Calculated properties

trigonal Bi2SiZn (P3m1, trigonal) was studied in DFT-PBE, where its cell volume equals 127.9 Å³ and its number of atoms in the cell equals 4.